1. orthorhombic Mn2CoAl2B2 (Cmmm): r²SCAN magnetic moment 0.00 μB per formula unit
2. hexagonal Sr3SbBO3 (P6_3/mmc): r2SCAN+rVV10 total magnetic moment per formula unit 0.00 μB
3. orthorhombic FeCo4Pt6Mn (Pmm2): HSE (remark: doubtful: it relaxed to a cell whose proportions differ from the given one's by over 8%; another spin order may be lower) total spin moment per formula unit 19.20 μB
4. monoclinic CrMnSe4 (C2/m): rVV10 magnetic moment per formula unit 5.21 μB
5. cubic NaLiCuSb (F-43m): HSE net moment per formula unit 0.00 μB
6. Gd4CCl6 (Pbam): r2SCAN+rVV10 net moment 0.00 μB per formula unit
7. MnPd8 (I4/mmm): rev-vdW-DF2 magnetic moment 5.32 μB per formula unit
8. rhombohedral LaCd3Bi3 (R3m): r²SCAN magnetic moment 0.00 μB/formula unit
9. Tl5Se2I (I4/mcm): r2SCAN+rVV10 net moment 0.00 μB per formula unit
10. hexagonal ZnBe3O4 (P6_3mc): r²SCAN total spin moment per formula unit 0.00 μB
11. cubic Hf15Re9Ir8 (F-43m): r²SCAN net magnetic moment 1.34 μB/formula unit
12. orthorhombic Fe7Mn (Pmmm): GGA-PBEsol net moment 15.57 μB per formula unit
13. hexagonal LuOsGe (P-62m): r²SCAN total spin moment per formula unit 0.1 μB
14. triclinic LaScSiO5 (P-1): r²SCAN total spin moment per formula unit 0.00 μB
15. trigonal LaRuBiO6 (P312): PBEsol+U (remark: another spin order may be lower) magnetic moment 2.01 μB/formula unit
16. orthorhombic HfTi2O (Cmmm): r²SCAN magnetic moment 0.00 μB/formula unit
17. tetragonal CaRuO4 (I4_1/amd): vdW-DF-cx total spin moment 0.00 μB per formula unit
18. tetragonal Ba2Zn3P2O2 (I4/mmm): r2SCAN+rVV10 total magnetic moment 0.00 μB per formula unit
19. trigonal Zn3SeS2 (P3m1): r2SCAN+rVV10 magnetic moment per formula unit 0.00 μB
20. tetragonal CoZn2 (I4_1/amd): r²SCAN total spin moment 1.67 μB per formula unit
21. monoclinic NiTaN2 (C2/m): r²SCAN (remark: the magnetic order is undecided) net magnetic moment 0.00 μB/formula unit
22. rhombohedral RaMoF6 (R-3m): mBEEF (remark: another spin order may be lower) magnetic moment 2.0 μB per formula unit
23. cubic MnAs (manganese arsenide) (Fm-3m): GGA-PBEsol net magnetic moment 3.48 μB per formula unit
24. NaDyCu6O8 (Pm-3): r2SCAN+U (remark: 4f moments left out) magnetic moment 0.00 μB per formula unit